Formula, Symmetry, Theory, Result
Ni5AuSn6, "R-3, #148", PET-OMat-S (machine-learned potential), cell volume (hexagonal axes) 662.5 Å³; number of formula units Z 3; volume per atom 18.40 Å³
Ga2CS, "I-42d, #122", PET-OMat-S+D3(BJ) (machine-learned potential), unit cell volume 252.3 Å³; number of atoms in the cell 16; volume per atom 15.77 Å³
Na2AlSi, P4/nmm, r2SCAN meta-GGA, unit-cell volume (8 atoms) 198.4 Å³
Sr2UCu2S5, "C2/m, #12", SevenNet-0 (machine-learned potential), unit cell volume (Z = 2) 434.8 Å³
Si4C3Ge, "I-42m, #121", r2SCAN meta-GGA, volume of the unit cell (Z = 2) 200.7 Å³
CsRb2Na3P2, "R-3m, #166", vdW-DF3-opt2, unit cell volume (hexagonal axes) 842.1 Å³; number of formula units Z 3
TaW, Pm-3m, PET-OMat-S (machine-learned potential), unit cell volume (Z = 1) 34.16 Å³
lithium fluoride, "Fm-3m, #225", MACE-MPA-0 (machine-learned potential), conventional cell volume 68.92 Å³; number of atoms in the cell 8
barium imide, "Cmcm, #63", r2SCAN meta-GGA, unit-cell volume (Z = 4) 218.5 Å³
Mg3Ag2Ga9, "Immm, #71", r2SCAN meta-GGA, volume of the unit cell (Z = 2) 503.4 Å³
ZnZrO3, Pnma, MACE-MPA-0 (machine-learned potential), conventional cell volume 238.2 Å³; number of atoms in the cell 20
Ta9SnPb2, "C2/m, #12", GGA-PBEsol, cell volume (Z = 2) 445.0 Å³; volume per atom 18.54 Å³
GeSc2SeS3, "Imm2, #44", GGA-PBEsol, volume of the conventional unit cell (14 atoms) 288.2 Å³; volume per atom 20.58 Å³
PbFeO2F, "P4mm, #99", GGA-PBE, unit-cell volume 74.20 Å³; number of atoms in the cell 5
TaNb2WTe8, "Imm2, #44", rev-vdW-DF2, volume of the conventional unit cell (Z = 2) 625.7 Å³
Cu4NiO5, "I4/m, #87", r2SCAN meta-GGA, unit cell volume 193.2 Å³; number of atoms in the cell 20
BaSrPdGa, R3m, r2SCAN meta-GGA, "unit-cell volume (hexagonal axes, 12 atoms) 438.4 Å³"
mercury selenide, "Pnma, #62", r2SCAN+D3(BJ), cell volume (Z = 4) 221.2 Å³
YAg2Zn2, I4/mmm, HSEsol, unit cell volume 189.7 Å³; number of atoms in the cell 10
WMoN2, "Pmm2, #25", GGA-PBE, conventional cell volume 41.05 Å³; number of formula units Z 1
Cd3Se2Te, "I-4m2, #119", PET-OMat-S+D3(BJ) (machine-learned potential), unit-cell volume 367.5 Å³; number of formula units Z 2; volume per atom 30.62 Å³
9R-barium ruthenate, -, HSE06+D3, cell volume (hexagonal axes) 597.6 Å³; number of formula units Z 9
ScTaC2, "R3m, #160", r2SCAN meta-GGA, volume of the conventional unit cell (hexagonal axes) 147.3 Å³; number of formula units Z 3; volume per atom 12.27 Å³
B7AsO12, "P31, #144", r2SCAN meta-GGA, unit cell volume 607.2 Å³; number of atoms in the cell 60